Simulation summary

compound, space group, method, unit cell volume (Z = 4) [Å³], volume per atom [Å³]
cubic AuAgMgLa, F-43m, r2SCAN meta-GGA, 371.7, 23.23